Calculated properties

Ag₂MnGaSe₄ in I4̄, tetragonal by r2SCAN+rVV10 → rms displacement at 298 K (Se, c) 0.148 Å, rms displacement at 298 K (Se, perpendicular to c) 0.139 Å
NpPS4 in I41/acd by DFT-r2SCAN → rms displacement at 298 K (Np, c) 0.094 Å, rms displacement at 298 K (Np, perpendicular to c) 0.103 Å, rms displacement at 298 K (P, c) 0.089 Å, rms displacement at 298 K (P, perpendicular to c) 0.102 Å, rms displacement at 298 K (S, c) 0.111 Å, rms displacement at 298 K (S, perpendicular to c) 0.117 Å
Y₆TeO₁₂ in R3̄, rhombohedral by DFT-r2SCAN → rms displacement at 298 K (Y, c) 0.062 Å, rms displacement at 298 K (Y, perpendicular to c) 0.064 Å, rms displacement at 298 K (Te, c) 0.051 Å, rms displacement at 298 K (Te, perpendicular to c) 0.052 Å, rms displacement at 298 K (O, c) 0.075 Å, rms displacement at 298 K (O, perpendicular to c) 0.077 Å
gallium vanadate in C2/m, monoclinic by DFT-r2SCAN → rms displacement at 298 K (O, a) 0.085 Å, rms displacement at 298 K (O, b) 0.085 Å, rms displacement at 298 K (O, c) 0.089 Å
Na₂Ho₂B₂TeO₁₀ in P2₁/c, monoclinic by DFT-r2SCAN → rms displacement at 298 K (Na, a) 0.122 Å, rms displacement at 298 K (Na, b) 0.119 Å, rms displacement at 298 K (Na, c) 0.144 Å, rms displacement at 298 K (Ho, a) 0.067 Å, rms displacement at 298 K (Ho, b) 0.063 Å, rms displacement at 298 K (Ho, c) 0.062 Å
CrB-type yttrium monosilicide in Cmcm, orthorhombic by DFT-r2SCAN → rms displacement at 298 K (Y, a) 0.069 Å, rms displacement at 298 K (Y, b) 0.069 Å, rms displacement at 298 K (Y, c) 0.071 Å, rms displacement at 298 K (Si, a) 0.073 Å, rms displacement at 298 K (Si, b) 0.080 Å, rms displacement at 298 K (Si, c) 0.072 Å
BaAgTeF in P4/nmm, tetragonal by r2SCAN+rVV10 → rms displacement at 298 K (Ag, c) 0.147 Å, rms displacement at 298 K (Ag, perpendicular to c) 0.176 Å, rms displacement at 298 K (Ba, c) 0.122 Å, rms displacement at 298 K (Ba, perpendicular to c) 0.099 Å, rms displacement at 298 K (Te, c) 0.132 Å, rms displacement at 298 K (Te, perpendicular to c) 0.110 Å
Ca₃InP₃ in Pnma, orthorhombic by DFT-r2SCAN → rms displacement at 298 K (Ca, a) 0.102 Å, rms displacement at 298 K (Ca, b) 0.099 Å, rms displacement at 298 K (Ca, c) 0.108 Å, rms displacement at 298 K (In, a) 0.097 Å, rms displacement at 298 K (In, b) 0.087 Å, rms displacement at 298 K (In, c) 0.094 Å
Tb3FeAlS7 in P63 by DFT-r2SCAN → rms displacement at 298 K (S, c) 0.090 Å, rms displacement at 298 K (S, perpendicular to c) 0.090 Å
Mg₂Mn(PO₄)₂ in P2₁/c, monoclinic by r2SCAN+U → rms displacement at 298 K (Mg, a) 0.083 Å, rms displacement at 298 K (Mg, b) 0.077 Å, rms displacement at 298 K (Mg, c) 0.085 Å, rms displacement at 298 K (Mn, a) 0.091 Å, rms displacement at 298 K (Mn, b) 0.076 Å, rms displacement at 298 K (Mn, c) 0.082 Å
Cs₂CaThTe₄ in P2/m, monoclinic by r2SCAN+rVV10 → rms displacement at 298 K (Th, a) 0.104 Å, rms displacement at 298 K (Th, b) 0.093 Å, rms displacement at 298 K (Th, c) 0.106 Å, rms displacement at 298 K (Te, a) 0.117 Å, rms displacement at 298 K (Te, b) 0.115 Å, rms displacement at 298 K (Te, c) 0.114 Å
BaAgSeF in P4/nmm by DFT-r2SCAN → rms displacement at 298 K (F, c) 0.119 Å, rms displacement at 298 K (F, perpendicular to c) 0.112 Å